Calculated properties

| Compound | Symmetry | Functional | Fröhlich scattering fraction for electrons in the impurity-free crystal at 600 K [%] | AMSET n-type PF_best/PF_worst at 600 K and the optimal doping for the best axis | Maximum n-type power factor along the best axis at 600 K (AMSET) [μW/(cm K²)] | Electrical conductivity at an electron concentration of 10¹⁹ cm⁻³ and 600 K (AMSET) [S/cm] | AMSET carrier mobility at an n-type doping level of 10¹⁹ cm⁻³ and T = 600 K [cm²/Vs] |
|---|---|---|---|---|---|---|---|
| Ag2In2SiSe6 | Cc | AMSET without the carriers' screening of phonons (r2SCAN's bands fitted to HSE06's, with spin-orbit coupling) | 98 | 1.2 | 4.2 | 107 | 67 |